DFT results

In3AsP2 [P4mm] was studied in DFT-PBE, where its unit cell volume equals 137.3 Å³ and its number of atoms in the cell equals 6.
Within PBE+D3, molybdenum diiodide [No. 64] is found to have a unit cell volume of 2446 Å³ and a number of atoms in the cell of 72.